Calculated properties

| Formula | Space group | Theory | Result |
|---|---|---|---|
| orthorhombic OsB2 | Pmmn | RPBE | C33 730 GPa; C44 185 GPa; C66 187 GPa |
| CoGeSe | P21 | r²SCAN | conduction-band density-of-states effective mass 3.0 m_e; effective density of states in the conduction band at 300 K 1.3e+20 cm⁻³; E_CB2 − E_CB1 0.00 eV; effective mass of holes 1.2 m_e; density of states effective mass of holes 1.9 m_e; effective valence band density of states (300 K) 6.6e+19 cm⁻³ |